Formula  Symmetry  Case  Method  Remark  Result
V2O  #164  in the unit cell of Ti2O  PET-MAD-S 1.6 (machine-learned potential)  -  min. optical phonon freq. at Γ (imag. as negative) -126.5 cm^-1
ordered CuAlS1.5Te0.5  #5  (100) biaxial strain, ε = +2.25%  DFT-PBEsol  -  min. optical phonon freq. at Γ (imag. as negative) 68.86 cm^-1
YCoAl5  #123  -  MACE-MPA-0 (machine-learned potential)  -  min. optical phonon freq. at Γ (imag. as negative) 150.6 cm^-1
TiTaCSe2  #156  -  HSE06+D3(BJ)  -  min. optical phonon freq. at Γ (imag. as negative) 107.4 cm^-1
A15 Ta3Au  Pm-3n  -1% biaxial strain in the (001) plane  hybrid DFT (HSE06)  -  min. optical phonon freq. at Γ (imag. as negative) 74.55 cm^-1
L10 FePt  #123  -  DFT-PBEsol  -  min. optical phonon freq. at Γ (imag. as negative) 167.4 cm^-1
HgCu4  #87  -  HISS  -  min. optical phonon freq. at Γ (imag. as negative) 101.1 cm^-1
Gd6TeO12  R-3  -  hybrid DFT (HSE06)  -  min. optical phonon freq. at Γ (imag. as negative) 87.41 cm^-1
Mo2Pd5Ir  #38  -  hybrid DFT (HSE06)  -  min. optical phonon freq. at Γ (imag. as negative) 48.37 cm^-1
Na2PdH6  #225  -  DFT-PBEsol  -  min. optical phonon freq. at Γ (imag. as negative) 141.5 cm^-1; mean clamped-ion dielectric constant 3.639; static refractive index n(0) averaged over directions 1.907; linear birefringence (e-ray index minus o-ray index) 0.000
In2PbGeTe2  #8  (001) biaxial strain, ε = +1%  rVV10  -  min. optical phonon freq. at Γ (imag. as negative) 24.78 cm^-1
TaNi5  F-43m  +2.4% uniaxial strain along [111]  DFT (r2SCAN)  -  min. optical phonon freq. at Γ (imag. as negative) 98.39 cm^-1
Rh2AgCu3  #123  -  SevenNet-l3i5 (machine-learned potential)  doubtful: it relaxed to a cell whose proportions differ from the given one's by over 8%  min. optical phonon freq. at Γ (imag. as negative) 86.53 cm^-1
MgTi5  #187  -  HSE03  -  min. optical phonon freq. at Γ (imag. as negative) 54.17 cm^-1
K2Te5  C2/m  -  PET-OMAD-S (machine-learned potential)  -  min. optical phonon freq. at Γ (imag. as negative) 51.96 cm^-1
TiIr7  #225  (001) biaxial strain, ε = +1%  DFT-PBEsol  -  min. optical phonon freq. at Γ (imag. as negative) 100.0 cm^-1